Computed values

Within DFT-HSE06, NiSeO$_{4}$ [Cmcm, no. 63] is found to have a maximum magnitude of the atomic-sphere moment μ(Ni) of 1.73 μB.

Within PBEsol+U, YI3 [P63/m] (remark: without LO-TO splitting) is found to have a top zone-centre optical mode of 176 cm-1.

Within DFT-PBEsol, CdAs$_{2}$ [P4$_{1}$2$_{1}$2, no. 92] is found to have a ΔH$_{f}$ of -0.02 eV per atom. When CdAs2 (tetragonal, I4122) is measured, the formation enthalpy is -17.5 kJ/mol (298 K).

Within DFT-r2SCAN, Al$_{7}$Au$_{3}$Nd [R-3c, no. 167] is found to have a neodymium 5d occupation number per atom of 2.4, an occupied Nd 5d band center relative to the Fermi level of -2.52 eV, a gold 5d occupation number per atom of 9.5, an occupied Au 5d band center relative to the Fermi level of -6.05 eV, an aluminum 3p occupation number per atom of 2.2 and an occupied Al 3p band center relative to the Fermi level of -3.74 eV.

Within DFT-r2SCAN, La$_{3}$SbN$_{2}$ [Pmmn, no. 59] is found to have a κ$_{L}$ along a at 300 K (BTE, r2SCAN) of 3.73 W m⁻¹ K⁻¹, a component of the lattice thermal conductivity tensor along b at 300 K (DFT-r2SCAN, BTE) of 3.10 W m⁻¹ K⁻¹, a lattice thermal conductivity along the c axis at 300 K (BTE, r2SCAN) of 3.01 W m⁻¹ K⁻¹, a Λ at κ$_{cum}$/κ$_{L}$ = 0.5 (r2SCAN phonon BTE, 300 K) of 13.2 nm, a κ$_{L}$ (avg., isotopically pure, 300 K, r2SCAN-BTE) of 3.28 W m⁻¹ K⁻¹ and a 4ph scattering rate Γ$_{4ph}$ normalised by the total rate for heat-carrying modes at 300 K (BTE with r2SCAN force constants) of 7.9 %.

The (10-10) surface of 4H-BaRhO3 [P63/mmc] (ending in half a plane of Ba2O2 over 2 O) was studied in DFT-r2SCAN, where its scalar surface stress ½ Tr f (positive if tensile) equals 0.3 N/m.

Within r²SCAN + SOC, Co$_{9}$FeTa$_{2}$ [P4/mmm, no. 123] is found to have a magnetic polarization J (spin only) of 1.03 T.

Ruthenium-99 Mössbauer spectra of ordered Cs$_{0.5}$Rb$_{0.5}$RuS$_{2}$ [Cm, no. 8] was studied in r²SCAN+rVV10, where its δ(Ru) relative to metallic Ru equals -0.28 mm/s, its quadrupole coupling eQV_zz at the Ru site equals -1.09 mm/s, its EFG V$_{zz}$ (Ru) equals -14.0 ×10²¹ V/m² and its η of the EFG at Ru equals 0.02.

Na(110) on HfSi(111) (FeB structure) was studied in r²SCAN+rVV10, where its interface separation energy equals 1.09 J/m², its metal–substrate work of adhesion W$_{a}$ (not exceeding 2σ_metal) equals 0.53 J/m², its Young–Dupré contact angle equals 0 ° and its interlayer distance at the interface equals 1.84 Å.

Within DFT-PBEsol, ordered In$_{0.2}$Ga$_{0.6}$Al$_{0.2}$As$_{0.4}$Sb$_{0.6}$ [Cm, no. 8] (remark: doubtful: the gap is so narrow that the bands may be crossed or inverted) is found to have a calculated direct band gap of 0.078 eV.

Within DFT-r2SCAN, CsCuScS3 [Cmcm] is found to have an average Bader volume of Cs of 35.6 Å3, an average Bader volume of Cu of 12.6 Å3, an average Bader volume of Sc of 10.1 Å3 and an average Bader volume of S of 29.4 Å3.

A dilute Sb solute in Nb [Im-3m] was studied in DFT-r2SCAN (remark: it replaces Nb), where its solution energy referenced to the solute's elemental chemical potential equals -1.07 eV, its heat of solution ΔH$_{sol}$ at the solubility limit equals 0.38 eV, its ΔV equals 2.4 Å³ per solute atom and its binding energy E$_{b}$ of the most strongly bound adjacent solute–vacancy pair equals 0.57 eV.

Within r²SCAN+U, Li$_{2}$GeVO$_{5}$ [P4/nmm, no. 129] is found to have a valence-band separation E$_{v1}$ − E$_{v2}$ within the VBM spin channel of 0.00 eV.

TiHf$_{2}$C$_{3}$ [Pnma, no. 62] was studied in DFT-r2SCAN, where its ΔH$_{f}$ equals -1.00 eV per atom.

the BaSb$_{2}$Xe$_{5}$F$_{22}$(010) surface [Fmmm, no. 69] (terminated by 2 F over 2 F, from the bulk band edges) was studied in DFT-r2SCAN, where its surface ionization energy equals 8.54 eV.

Within DFT-r2SCAN, GaPbLiF$_{6}$ [P312, no. 149] is found to have a lead 6s occupation number per atom of 1.9, a centroid of the occupied Pb 6s PDOS (E$_{VBM}$ = 0) of -4.14 eV, a lead 6p occupation number per atom of 0.6, a centroid of the occupied Pb 6p PDOS (E$_{VBM}$ = 0) of -3.39 eV, a gallium 4s occupation number per atom of 0.4 and a centroid of the occupied Ga 4s PDOS (E$_{VBM}$ = 0) of -6.00 eV.

hexagonal BN(0001)/tetragonal CaHI(001) was studied in r²SCAN+rVV10 with HSE06 band edges, where its valence-band edge of BN above that of CaHI equals -0.14 eV and its conduction-band edge of BN above that of CaHI equals 1.46 eV.

In$_{5}$FeLa [P4/mmm, no. 123] was studied in PBEsol+DMFT (remark: not the ground state), where its largest local d moment surviving at long times in the paramagnet equals 1.234 μB and its max. instantaneous d moment equals 2.069 μB.

SrMg30ZnO32 [P4/mmm] was studied in DFT-r2SCAN, where its splitting of the top two valence bands equals 0.59 eV.

Sr$_{2}$Fe$_{3}$SbP$_{6}$O$_{24}$ [R3, no. 146] was studied in r²SCAN+U, where its mean atoms-in-molecules (AIM) charge on Sr equals 1.73 e, its mean atoms-in-molecules (AIM) charge on Fe equals 2.09 e, its mean atoms-in-molecules (AIM) charge on Sb equals 3.22 e, its mean atoms-in-molecules (AIM) charge on P equals 3.89 e and its mean atoms-in-molecules (AIM) charge on O equals -1.51 e.

ZnNaP [P4/nmm, no. 129] was studied in r²SCAN + SOC (remark: The undoped crystal's own electrons and holes change the coefficient by 10 μV/K or more up to 10¹⁸ per cm³ at 900 K, and the second set's often at heavier doping and lower temperature too. Those values hang on the gap, and on giving electrons and holes the same relaxation time. r2SCAN usually makes a gap too narrow. HSE06 gives these bands a gap of 1.75 eV), where its intrinsic electrical conductivity divided by the relaxation time at 600 K equals 9.4e-05 ×10¹⁸ per Ω m s and its intrinsic electrical conductivity divided by the relaxation time at 900 K equals 0.0085 ×10¹⁸ per Ω m s.

Within r²SCAN+rVV10, amorphous C74H26 at 2.630 g/cm³ (remark: a learned potential made the glass; the glass is under strong stress) is found to have a P of 16.6 GPa.

Within r²SCAN + SOC, holes in Ba2GeAs2 [P21/c] (remark: The undoped crystal's own electrons and holes change the coefficient by 10 μV/K or more up to 10¹⁸ per cm³ at 600 K and up to 10¹⁹ at 900 K, and the second set's often at heavier doping and lower temperature too. Those values, of which some even have their sign reversed, hang on the gap, and on giving electrons and holes the same relaxation time. r2SCAN usually makes a gap too narrow. HSE06 gives these bands a gap of 0.91 eV) is found to have a thermoelectric power at 900 K and a carrier density of 1e+18 cm⁻³ of -124 uV/K, a thermoelectric power at 900 K and a carrier density of 1e+19 cm⁻³ of 302 uV/K, a thermoelectric power at 900 K and a carrier density of 1e+20 cm⁻³ of 277 uV/K and a thermoelectric power at 900 K and a carrier density of 1e+21 cm⁻³ of 110 uV/K.

Within r²SCAN shifted to the HSE06 gap, Cu$_{2}$CsF$_{7}$ [C2/c, no. 15] is found to have a refractive index along c* at a wavelength of 589 nm of 1.63, an index of refraction for b-polarized light (589 nm) of 1.80 and a refractive index at 589 nm for light polarized along a of 1.83.